Simulation summary

MnFeNi<sub>6</sub> (P4/mmm) by DFT (PBEsol) => unit cell volume 85.74 Å³, number of atoms in the cell 8, volume per atom 10.72 Å³